When cubic V₃Ge [Pm3̄n] (on the lattice of V3Sn) is calculated with LDA (VWN), the average DOS within approximately ±0.2 eV of the Fermi level is 1.561 states/eV per atom.

We ran PBE on cubic CsIn [Fd3̄m] (remark: doubtful) and found that its average DOS within approximately ±0.2 eV of the Fermi level is 0.333 states/eV per atom.

When trigonal NiCuSn₂ [P3̄m1] (on the lattice of AuCuSn2) is calculated with r²SCAN, the average DOS within approximately ±0.2 eV of the Fermi level is 0.497 states/eV per atom, the mean magnitude of the group velocity on the Fermi surface is 7.273 10⁵ m/s, the Drude plasma energy ħω_p averaged over directions is 6.272 eV, the ħω_p,ab is 6.830 eV, the c-axis unscreened plasma energy is 4.971 eV and the orientationally averaged ρλ figure of merit is 10.46 10⁻¹⁶ Ω m².

We ran PBEsol on hexagonal SrSi₂ [P6/mmm] and found that its average DOS within approximately ±0.2 eV of the Fermi level is 0.566 states/eV per atom, its mean magnitude of the group velocity on the Fermi surface is 6.253 10⁵ m/s, its Drude plasma energy ħω_p averaged over directions is 5.663 eV, its ħω_p,ab is 6.474 eV, its c-axis unscreened plasma energy is 3.518 eV and its orientationally averaged ρλ figure of merit is 10.77 10⁻¹⁶ Ω m².